Simulation summary

compound	symmetry	functional	remark	result
rhombohedral Al4Ir2Mn	R-3m	vdW-DF-cx	-	unit-cell volume (hexagonal axes, Z = 3) 310.8 Å³
rhombohedral AlTlSSe	R3m	PBEsol	-	unit-cell volume (hexagonal axes) 261.0 Å³; number of atoms in the cell 12; volume per atom 21.75 Å³
monoclinic AuPd3Ti4	Pm	HSE06	doubtful	unit-cell volume (Z = 1) 127.3 Å³
trigonal ZnCd2MgS4	P3m1	PET-OMat-S (machine-learned potential)	-	unit-cell volume 191.1 Å³; number of atoms in the cell 8
tetragonal CuRh4	I4/m	MACE-MPA-0 (machine-learned potential)	-	unit-cell volume (Z = 2) 136.8 Å³; volume per atom 13.68 Å³
Ba5CoCr4O14	P-3m1	PBE+U	-	unit-cell volume (24 atoms) 349.2 Å³
MnNi2Be2	P4mm	r2SCAN	-	unit-cell volume 96.50 Å³; number of atoms in the cell 10; volume per atom 9.650 Å³
Ti4VN5	R-3m	GFN1-xTB (tight binding)	-	unit-cell volume (hexagonal axes, Z = 3) 259.3 Å³